triclinic C6H6BBrO2 [P-1] by r2SCAN+rVV10 -> m_n* at 20° to the bc-plane normal 3.2 mₑ, m_e* at 25° from b 4.8 mₑ, m_e* at 10° from [111] 12 mₑ
tetragonal TaOF3 [P4_2/mnm] by r2SCAN+SOC -> magnitude of the valence-band spin splitting 0.00 meV, valence-band linear Rashba/Dresselhaus spin-splitting coefficient 0.00 eV Å, magnitude of the conduction-band spin splitting 0.00 meV, spin-splitting parameter α of the conduction band 0.00 eV Å